Compound  Space group  Case  Functional  Remark  Energy of substitution [eV]
GaNaSi  #164  point defect Ca$_{\mathrm{Na}}$, 1 out of 18  vdW-DF-cx  doubtful: it includes the strain energy of another functional's geometry  -1.06
ThSi2-type yttrium disilicide  -  point defect Ag$_{\mathrm{Y}}$, 1 out of 18  DFT-r2SCAN  -  4.06
1T-tin diselenide  #164  point defect Pd$_{\mathrm{Sn}}$, 1 out of 9  LAK  doubtful: it includes the strain energy of another functional's geometry  0.31
AlAsSiS  -  point defect In$_{\mathrm{Al}}$ in a sheet, 1 out of 12  PBEsol+D3(BJ)  doubtful: it includes the strain energy of another functional's geometry  0.72
Cu2ZnGeTe4  I-4  Ta substituting for Cu (site 2 of 2), 1 in 8  SCAN+rVV10  doubtful: it includes the strain energy of another functional's geometry  2.23
Pt$_2$Ir$_2$La$_2$P$_3$  #119  point defect As$_{\mathrm{P}}$ (5-fold site), 1 out of 12  DFT-HSE06  -  0.57
cubic perovskite strontium metasilicate  -  point defect Au$_{\mathrm{Si}}$, 1 out of 8  DFT-HSE06  doubtful: it includes the strain energy of another functional's geometry  11.36
niobium diboride  #164  vanadium on the Nb site, 1 out of 18  PET-MAD-S 1.6 (machine-learned potential)  -  0.20